Calculated properties

With DFT (PBEsol), we obtain for Zr4CN3 (#166) (wavelength: 800, thickness: 10) a CIE 1976 colour parameter b* of 47, a C*_ab of 48, a solar absorptivity of a planar surface of 28 %, a visible light transmission (VLT) at 10 nm film thickness of 72 %, a bandwidth of hyperbolic dispersion of 0.00 eV and a difference in reflectivity between polarization directions at a wavelength of 800 nm of 1 points.
Calculations on half-Heusler MgPtSn (wavelength: 633, thickness: 10) with DFT (PBE) yield a CIE 1976 colour parameter b* of 47, a C*_ab of 47, a solar absorptivity of a planar surface of 28 %, a T_vis (10 nm film) of 65 % and a bandwidth of hyperbolic dispersion of 0.00 eV.
With DFT (r2SCAN), we obtain for SnSb (P-3m1) (wavelength: 633, thickness: 10) a CIE 1976 colour parameter b* of 0.00, a C*_ab of 0.00, a solar absorptivity of a planar surface of 17 %, a visible light transmission (VLT) at 10 nm film thickness of 15 %, a bandwidth of hyperbolic dispersion of 0.00 eV and a difference in reflectivity between polarization directions at a wavelength of 633 nm of 3 points.
Calculations on YSeS (#129) (wavelength: 633, thickness: 10) with DFT (PBEsol) yield a CIE 1976 colour parameter b* of 31, a C*_ab of 35, a solar absorptivity of a planar surface of 44 %, a visible light transmission (VLT) at 10 nm film thickness of 80 %, a bandwidth of hyperbolic dispersion of 1.80 eV and a difference in reflectivity between polarization directions at a wavelength of 633 nm of 48 points.